DFT results

We ran r²SCAN on tetragonal Pd₆InPo (P4/mmm) and found that its mass density is 11.88 g/cm³, its formation energy ΔEcp relative to the most competing phases is 20 meV per atom, its cohesive energy is 3.96 eV per atom and its N(EF) is 0.49 per eV per atom. When SrZnGaP2 (R-3m) is calculated with r2SCAN, averaged at 300 K, the average effective mass of holes is 0.266 m_e.